Calculated properties

Calculations on the Fe-Pd-Ni compound FePdNi<sub>2</sub> in P4/mmm with WC yield a total magnetic moment of 4.66 μB per formula unit.
Calculations on C<sub>4</sub>Ca<sub>3</sub>N<sub>4</sub>Ru in R3m with r2SCAN+rVV10 yield a total magnetic moment of 0.00 μB per formula unit.